{"formula": "CoSbS3", "sg": "Pnma", "case": "S vacancy, site 4c at 0.28 0.25 0.21, in the growth that favours it most", "xc": "r2SCAN with HSE06 band edges", "remark": "further charges may be stable", "formation energy ΔEf with the Fermi level at the center of the bandgap [eV]": 1.23}
{"formula": "BaMg(CO3)2 (barium magnesium carbonate)", "sg": "R-3c", "case": "missing Ba atom (v_{Ba}), at the allowed chemical potentials that minimize its formation energy", "xc": "r2SCAN with HSE06 band edges", "remark": "further charges may be stable", "formation energy ΔEf with the Fermi level at the center of the bandgap [eV]": -0.22}
{"formula": "BaAu2P4", "sg": "Fddd", "case": "S at the P position (S_{P}), at the allowed chemical potentials that minimize its formation energy", "xc": "r2SCAN with HSE06 band edges", "formation energy ΔEf with the Fermi level at the center of the bandgap [eV]": 1.92}
{"formula": "α-Ga4GeO8", "sg": "C2/m", "case": "O vacancy, site 4i at 0.35 0 0.54, in the growth that favours it most", "xc": "r2SCAN with HSE06 band edges", "formation energy ΔEf with the Fermi level at the center of the bandgap [eV]": 0.36}
{"formula": "Ti2RhIrAs2", "sg": "Pm", "case": "N on As's site, site 1b at 0.12 0.5 0.88, in the growth that favours it most", "xc": "r2SCAN with HSE06 band edges", "formation energy ΔEf with the Fermi level at the center of the bandgap [eV]": 5.85}
{"formula": "K3(CO3)F", "sg": "R-3c", "case": "H interstitial (H_{i}), at the allowed chemical potentials that minimize its formation energy", "xc": "r2SCAN with HSE06 band edges", "formation energy ΔEf with the Fermi level at the center of the bandgap [eV]": 2.09}
{"formula": "Sb2AsS2", "sg": "C2/m", "case": "missing Sb atom (v_{Sb}), 4i site at (0.05, 0, 0.33), under the growth conditions most favorable for the defect", "xc": "r2SCAN+rVV10 with HSE06 band edges", "remark": "further charges may be stable", "formation energy ΔEf with the Fermi level at the center of the bandgap [eV]": 1.20}
{"formula": "Au2(SeO3)2(SeO4)", "sg": "Cmc21", "case": "Cd at the Au position (Cd_{Au}), assuming phase equilibrium with the bulk decomposition products", "xc": "r2SCAN+rVV10 with HSE06 band edges", "remark": "further charges may be stable", "formation energy ΔEf with the Fermi level at the center of the bandgap [eV]": 1.92}
{"formula": "CsPrS2", "sg": "R-3m", "case": "P on S's site, in the growth that favours it most", "xc": "r2SCAN+rVV10 with HSE06 band edges", "remark": "further charges may be stable", "formation energy ΔEf with the Fermi level at the center of the bandgap [eV]": 1.48}
{"formula": "InGa3N4", "sg": "P3m1", "case": "Ni at the Ga position (Ni_{Ga}), 1b position, fractional coordinates 1/3, 2/3, 0.26, at the chemical potentials of the compound's decomposition products", "xc": "r2SCAN with HSE06 band edges", "remark": "further charges may be stable", "formation energy ΔEf with the Fermi level at the center of the bandgap [eV]": 2.37}
{"formula": "K2CdO2", "sg": "Pbcn", "case": "interstitial O (O_{i}), at the allowed chemical potentials that minimize its formation energy", "xc": "r2SCAN with HSE06 band edges", "formation energy ΔEf with the Fermi level at the center of the bandgap [eV]": 1.06}
{"formula": "C10H12La2O16", "sg": "P21/c", "case": "N at the O position (N_{O}), Wyckoff 4e, x = 0.03, y = 0.7, z = 0.1, equilibrated with the competing phases the compound would decompose into", "xc": "r2SCAN+rVV10 with HSE06 band edges", "formation energy ΔEf with the Fermi level at the center of the bandgap [eV]": 1.82}
{"formula": "MgHgTe2", "sg": "I-42d", "case": "La at the Hg position (La_{Hg}), at the allowed chemical potentials that minimize its formation energy", "xc": "r2SCAN+rVV10 with HSE06 band edges", "formation energy ΔEf with the Fermi level at the center of the bandgap [eV]": 1.47}
{"formula": "K2(OH)Br", "sg": "P21/m", "case": "Br-on-O antisite defect (Br_{O}), at the allowed chemical potentials that minimize its formation energy", "xc": "r2SCAN with HSE06 band edges", "formation energy ΔEf with the Fermi level at the center of the bandgap [eV]": 3.12}
{"formula": "RbMgAsI6", "sg": "P312", "case": "Mg-on-As antisite defect (Mg_{As}), assuming phase equilibrium with the bulk decomposition products", "xc": "r2SCAN+rVV10 with HSE06 band edges", "remark": "further charges may be stable", "formation energy ΔEf with the Fermi level at the center of the bandgap [eV]": 0.12}
{"formula": "BiMg2O2(PO4)", "sg": "Pnma", "case": "Mg-on-Bi antisite defect (Mg_{Bi}), at the allowed chemical potentials that minimize its formation energy", "xc": "r2SCAN with HSE06 band edges", "formation energy ΔEf with the Fermi level at the center of the bandgap [eV]": 1.19}
{"formula": "Sc2GeTe4", "sg": "C2/m", "case": "missing Sc atom (v_{Sc}), at the allowed chemical potentials that minimize its formation energy", "xc": "r2SCAN+rVV10 with HSE06 band edges", "remark": "further charges may be stable", "formation energy ΔEf with the Fermi level at the center of the bandgap [eV]": 0.11}
{"formula": "KAgO", "sg": "I4/mmm", "case": "missing Ag atom (v_{Ag}), at the allowed chemical potentials that minimize its formation energy", "xc": "r2SCAN with HSE06 band edges", "formation energy ΔEf with the Fermi level at the center of the bandgap [eV]": 1.23}
{"formula": "LaYZn2As2O2", "sg": "P4mm", "case": "Mg on Y's site, in the growth that favours it most", "xc": "r2SCAN with HSE06 band edges", "formation energy ΔEf with the Fermi level at the center of the bandgap [eV]": 0.95}
{"formula": "CdGaON", "sg": "Pca21", "case": "missing N atom (v_{N}), assuming phase equilibrium with the bulk decomposition products", "xc": "r2SCAN with HSE06 band edges", "remark": "further charges may be stable", "formation energy ΔEf with the Fermi level at the center of the bandgap [eV]": 1.25}
{"formula": "MgCd2S3", "sg": "Imm2", "case": "missing Cd atom (v_{Cd}), at the allowed chemical potentials that minimize its formation energy", "xc": "r2SCAN with HSE06 band edges", "remark": "further charges may be stable", "formation energy ΔEf with the Fermi level at the center of the bandgap [eV]": 2.26}
{"formula": "LaSbS2Br2", "sg": "P21/c", "case": "La vacancy, site 4e at 0.38 0.62 0.26, in the growth that favours it most", "xc": "r2SCAN+rVV10 with HSE06 band edges", "remark": "further charges may be stable", "formation energy ΔEf with the Fermi level at the center of the bandgap [eV]": 1.96}
{"formula": "PoO2 (polonium dioxide)", "sg": "Fm-3m", "case": "Zr at the Po position (Zr_{Po}), at the allowed chemical potentials that minimize its formation energy", "xc": "r2SCAN with HSE06 band edges", "remark": "further charges may be stable", "formation energy ΔEf with the Fermi level at the center of the bandgap [eV]": 0.57}
{"formula": "2H beta-gallium(II) selenide", "case": "missing Ga atom (v_{Ga}), at the allowed chemical potentials that minimize its formation energy", "xc": "r2SCAN+rVV10 with HSE06 band edges", "remark": "further charges may be stable", "formation energy ΔEf with the Fermi level at the center of the bandgap [eV]": 1.55}